{"formula": "monoclinic Ba3NSe", "sg": "C2/c, no. 15", "xc": "r²SCAN+rVV10", "46 component of the elastic stiffness tensor in Voigt notation [GPa]": -2.0}
{"formula": "Ba2TiSe5", "sg": "P21/c", "xc": "r²SCAN+rVV10", "11 component of the elastic stiffness tensor in Voigt notation [GPa]": 58.5, "12 component of the elastic stiffness tensor in Voigt notation [GPa]": 33.2, "13 component of the elastic stiffness tensor in Voigt notation [GPa]": 24.1, "22 component of the elastic stiffness tensor in Voigt notation [GPa]": 54.0, "23 component of the elastic stiffness tensor in Voigt notation [GPa]": 23.3, "33 component of the elastic stiffness tensor in Voigt notation [GPa]": 77.9}
{"formula": "monoclinic Au2Ba3In4", "sg": "C2/m, no. 12", "xc": "r2SCAN", "44 component of the elastic stiffness tensor in Voigt notation [GPa]": 25.1, "55 component of the elastic stiffness tensor in Voigt notation [GPa]": 15.1, "66 component of the elastic stiffness tensor in Voigt notation [GPa]": 20.4, "15 component of the elastic stiffness tensor in Voigt notation [GPa]": -3.7, "25 component of the elastic stiffness tensor in Voigt notation [GPa]": -5.1, "35 component of the elastic stiffness tensor in Voigt notation [GPa]": -8.1}
{"formula": "orthorhombic CuRhZr4", "sg": "Cmmm, no. 65", "xc": "r2SCAN", "44 component of the elastic stiffness tensor in Voigt notation [GPa]": 59.8, "55 component of the elastic stiffness tensor in Voigt notation [GPa]": 63.5, "66 component of the elastic stiffness tensor in Voigt notation [GPa]": 64.3}
{"formula": "monoclinic AsBa2BiZn", "sg": "P21/m, no. 11", "xc": "r²SCAN+rVV10", "46 component of the elastic stiffness tensor in Voigt notation [GPa]": -2.6}
{"formula": "PbTiO3", "sg": "P2/c", "xc": "r2SCAN", "11 component of the elastic stiffness tensor in Voigt notation [GPa]": 93.2, "12 component of the elastic stiffness tensor in Voigt notation [GPa]": 40.7, "13 component of the elastic stiffness tensor in Voigt notation [GPa]": 40.5, "22 component of the elastic stiffness tensor in Voigt notation [GPa]": 55.0, "23 component of the elastic stiffness tensor in Voigt notation [GPa]": 18.5, "33 component of the elastic stiffness tensor in Voigt notation [GPa]": 125}
{"formula": "Ca2(CN2)F2", "sg": "P-3m1", "xc": "r2SCAN", "11 component of the elastic stiffness tensor in Voigt notation [GPa]": 118, "12 component of the elastic stiffness tensor in Voigt notation [GPa]": 49.0, "13 component of the elastic stiffness tensor in Voigt notation [GPa]": 61.7, "33 component of the elastic stiffness tensor in Voigt notation [GPa]": 160, "44 component of the elastic stiffness tensor in Voigt notation [GPa]": 8.0, "14 component of the elastic stiffness tensor in Voigt notation [GPa]": -2.6}
{"formula": "Sc3GeS2", "sg": "P-3m1", "xc": "r2SCAN", "11 component of the elastic stiffness tensor in Voigt notation [GPa]": 162, "12 component of the elastic stiffness tensor in Voigt notation [GPa]": 47.9, "13 component of the elastic stiffness tensor in Voigt notation [GPa]": 58.6, "33 component of the elastic stiffness tensor in Voigt notation [GPa]": 153, "44 component of the elastic stiffness tensor in Voigt notation [GPa]": 74.0, "14 component of the elastic stiffness tensor in Voigt notation [GPa]": 16.5}
{"formula": "orthorhombic TiO(SO4)·H2O", "sg": "P212121, no. 19", "xc": "r2SCAN", "44 component of the elastic stiffness tensor in Voigt notation [GPa]": 17.0, "55 component of the elastic stiffness tensor in Voigt notation [GPa]": 24.8, "66 component of the elastic stiffness tensor in Voigt notation [GPa]": 38.3}
{"formula": "monoclinic Bi5La6Sb", "sg": "C2/m, no. 12", "xc": "r²SCAN+rVV10", "44 component of the elastic stiffness tensor in Voigt notation [GPa]": 45.9, "55 component of the elastic stiffness tensor in Voigt notation [GPa]": 45.7, "66 component of the elastic stiffness tensor in Voigt notation [GPa]": 32.6, "15 component of the elastic stiffness tensor in Voigt notation [GPa]": -18.4, "25 component of the elastic stiffness tensor in Voigt notation [GPa]": 18.5, "35 component of the elastic stiffness tensor in Voigt notation [GPa]": 0.0}
{"formula": "monoclinic B4La2Ni5", "sg": "C2/m, no. 12", "xc": "r2SCAN", "11 component of the elastic stiffness tensor in Voigt notation [GPa]": 284, "12 component of the elastic stiffness tensor in Voigt notation [GPa]": 110, "13 component of the elastic stiffness tensor in Voigt notation [GPa]": 89.4, "22 component of the elastic stiffness tensor in Voigt notation [GPa]": 220, "23 component of the elastic stiffness tensor in Voigt notation [GPa]": 91.3, "33 component of the elastic stiffness tensor in Voigt notation [GPa]": 244}
{"formula": "hexagonal IrRh2Y3Zn3", "sg": "P-62m, no. 189", "xc": "r2SCAN", "11 component of the elastic stiffness tensor in Voigt notation [GPa]": 154, "12 component of the elastic stiffness tensor in Voigt notation [GPa]": 81.6, "13 component of the elastic stiffness tensor in Voigt notation [GPa]": 95.3, "33 component of the elastic stiffness tensor in Voigt notation [GPa]": 151, "44 component of the elastic stiffness tensor in Voigt notation [GPa]": 48.0}